Computed values

| Formula | Theory | Remark | Calculated insulator gap [eV] |
|---|---|---|---|
| GaAs with a TiO1.45N0.36 overlayer | dielectric-dependent PBE0 | a learned potential made the glass; this method failed its lab check | 3.437 |
| amorphous Si0.9B0.1O0.43N1.01 on 4H-SiC | dielectric-dependent PBE0 | a learned potential made the glass | 5.834 |